Simulation summary

Compound & Symmetry & Theory & Result \\
\hline
orthorhombic SrNb$_6$O$_{16}$ & Amm2 & DFT (r2SCAN) & ⟨q$_{Bader}$⟩(Sr) 1.66 e; ⟨q$_{Bader}$⟩(Nb) 2.91 e; ⟨q$_{Bader}$⟩(O) -1.20 e \\
triclinic Sn$_2$P$_2$O$_7$ & - & DFT (r2SCAN) & ⟨q$_{Bader}$⟩(Sn) 1.54 e; ⟨q$_{Bader}$⟩(P) 3.87 e; ⟨q$_{Bader}$⟩(O) -1.55 e \\
tetragonal Pd$_5$ZnAs & P4/mmm & DFT (r2SCAN) & ⟨q$_{Bader}$⟩(Pd) -0.16 e; ⟨q$_{Bader}$⟩(Zn) 0.58 e; ⟨q$_{Bader}$⟩(As) 0.21 e \\
tetragonal Ca$_2$Pt$_3$ZnGe$_4$ & P-4m2 & DFT (r2SCAN) & ⟨q$_{Bader}$⟩(Ca) 1.44 e; ⟨q$_{Bader}$⟩(Pt) -1.23 e; ⟨q$_{Bader}$⟩(Zn) 0.23 e; ⟨q$_{Bader}$⟩(Ge) 0.14 e \\